First-principles data

Within DFT-r2SCAN, LaMgGe (P4/nmm) is found to have a net moment of 0.28 μB/atom.

RbCuS (Cmcm) was studied in r2SCAN+rVV10, where its net moment equals 0.00 μB/atom.

Os2Si (Fm-3m) was studied in DFT-r2SCAN, where its net moment equals 0.00 μB/atom.

Within DFT-PBE, NbNiP (Pnma) is found to have a net moment of 0.00 μB/atom.

Within DFT-r2SCAN, UGa$_2$ (P6/mmm) is found to have a net moment of 0.00 μB/atom. Experiment gives it a saturation moment per atom of 0.903 μB (AlB2 type, magnetization).

Within DFT-PBE, TiIrCu (I4mm) is found to have a net moment of 0.00 μB/atom.

Na$_2$Au (I4/mcm) was studied in DFT-r2SCAN, where its net moment equals 0.00 μB/atom.

Within DFT-r2SCAN, BaPd$_2$As$_4$ (I4/mmm) is found to have a net moment of 0.00 μB/atom.